Simulation summary

Within r²SCAN, the $\mathrm{H_{i}}$ defect in Mg$_{6}$Pd intermetallic (Cmcm, no. 63) is found to have a difference in total cell magnetic moment (with minus without one interstitial H atom) of 0.00 μ_B.